First-principles data

formula & case & functional & remark & electron barrier [eV] & hole barrier [eV] \\
\hline
BaGe in contact with β-Ga2O3(001) & - & r²SCAN with HSE06 band edges & this method failed its lab check & 0.90 & 3.29 \\
ErPt2 in contact with InGaP2(001) & - & r²SCAN with HSE06 band edges & this method failed its lab check; 4f levels left out & 0.90 & 0.84 \\
InAs covered by a-TiO1.71N0.19 & - & r²SCAN with hybrid band edges & a learned potential made the glass; this method failed its lab check & 1.742 & 1.933 \\
H_i at the Al(001)/Ge(001) interface & 1.55×10¹⁴ per cm² & HSE06 & an idealized interface; the same calculation in r2SCAN failed its lab check & 0.38 & 0.37 \\
CuTe(001)/BaSe3(100) interface & - & r²SCAN+rVV10 with HSE06 band edges & this method failed a lab check: a barrier's change between two metals on one substrate & 0.84 & 1.02 \\
Nb3Si2(110)/CsAgO(110) interface & - & r²SCAN+rVV10 with HSE06 band edges & this method failed a lab check: a barrier's change between two metals on one substrate & 0.29 & 2.44 \\
RuO2(100)/ZnF2(110) interface, fit 3 & - & r²SCAN+rVV10 with HSE06 band edges & this method failed a lab check: a barrier's change between two metals on one substrate & 2.38 & 3.77 \\
Be_Ga substitutional defect at the interface between Au(001) and GaAs(001) & 1.56×10¹⁴ per cm² & HSE06 & a nearly equal site gives another shift; an idealized interface; the same calculation in r2SCAN failed its lab check on Si and Ge & 1.19 & 0.16 \\
MgB2(10-11)/MgO(100) interface, fit 2 & - & r²SCAN+rVV10 with HSE06 band edges & this method failed a lab check: a barrier's change between two metals on one substrate & 2.23 & 4.46 \\
TiGa3(101)/ZnAl2S4(111) interface & - & r²SCAN+rVV10 with HSE06 band edges & this method failed a lab check: a barrier's change between two metals on one substrate & 1.20 & 2.21 \\
C2/m CoGe(001) on I4/mcm SrS2(001) & - & r²SCAN+rVV10 with HSE06 band edges & this method failed a lab check: a barrier's change between two metals on one substrate & 1.79 & 0.59 \\
V2GaC(0001)/rhombohedral InSe(0001) interface & - & r²SCAN+rVV10 with HSE06 band edges & this method failed a lab check: a barrier's change between two metals on one substrate & 0.63 & 0.49 \\
YPt2(100)/LaSeF(10-10) interface & - & r²SCAN+rVV10 with HSE06 band edges & this method failed a lab check: a barrier's change between two metals on one substrate & 0.12 & 2.32 \\
VSi2 in contact with Si(001), with Ti segregation & - & r²SCAN with HSE06 band edges & this method failed its lab check & 0.64 & 0.48 \\
Zr5Al3C(10-10)/Pb2O3(10-1) interface & - & r²SCAN+rVV10 with HSE06 band edges & this method failed a lab check: a barrier's change between two metals on one substrate & 0.04 & 1.95 \\
VB on c-BN(110) & - & r²SCAN with HSE06 band edges & this method failed its lab check & 3.16 & 2.62 \\